| Compound | Symmetry | Functional | Spectral position of the reflectivity minimum [nm] | dip reflectance [%] |
|---|---|---|---|---|
| tetragonal Ge2 Y3 | No. 127 | r2SCAN | 680 | 42 |
| orthorhombic Bi1 Ge2 La2 | No. 65 | r2SCAN+rVV10 | 430 | 47 |
| cubic Ag1 Ru1 Y2 | No. 225 | r2SCAN | 400 | 40 |
| cubic Mg6 N1 Sn2 | No. 225 | r2SCAN | 620 | 56 |